First-principles data

1. Pt3Sn(111)/rutile-type titanium dioxide (101): r2SCAN+rVV10 interfacial distance 2.19 Å
2. Ti(0001) on LaScO3(010) (orthorhombic perovskite structure): r2SCAN+rVV10 interfacial distance 1.23 Å
3. niobium(110)/hafnium silicate (101): r2SCAN+rVV10 interfacial distance 1.99 Å
4. CuAu(101)/tantalum pentoxide (111): r2SCAN+rVV10 interfacial distance 1.93 Å
5. iridium(111)/vanadium pentoxide (001): r2SCAN+rVV10 interfacial distance 2.01 Å
6. nickel monoaluminide (110)/Al-terminated aluminum diboride (10−14): r2SCAN+rVV10 interfacial distance 1.75 Å
7. copper(001)/potassium chloride (110): r2SCAN+rVV10 interfacial distance 2.62 Å
8. chromium(110)/aluminum nitride (11−20): r2SCAN+rVV10 interfacial distance 1.94 Å